Calculated properties

formula, symmetry, theory, states at the Fermi level per eV per atom of its element (Ta 5d), states at the Fermi level per eV per atom of its element (Co 3d), states at the Fermi level per eV per atom of its element (P 3p)
Ta₂Co₁₂P₇, "P6̄, #174", r²SCAN, 0.69, 0.37, 0.11